Q: What does PBEsol give for NS3Y4 in I4/mmm?
A: The lowest optical phonon at the zone centre (negative if imaginary) is 85.01 cm⁻¹, the resistivity from phonons at 300 K (in the basal plane) is 24.46 μΩ cm, the resistivity from phonons at 300 K (along c) is 36.27 μΩ cm, the electron-phonon coupling constant λ is 0.573 and the electrons' mean free path at 300 K is 5.599 nm.

Task: estimate the rigid-ion Morse (force field) result for NiAs-type BaO in P63/mmc (+2% biaxial (10-10) strain at constant perpendicular cell length).
Answer: lowest optical phonon at the zone centre (negative if imaginary) 77.65 cm⁻¹